First-principles data

| compound | symmetry | case | theory | minimum optical phonon frequency ω_min at the Γ point (imaginary modes negative) [cm⁻¹] |
|---|---|---|---|---|
| Co₂NiCu₃Sn₆ | R-3 | - | PET-OMAD-S (machine-learned potential) | 80.31 |
| Ta3As | Pm-3n | on the lattice of V3As | r2SCAN meta-GGA | 159.4 |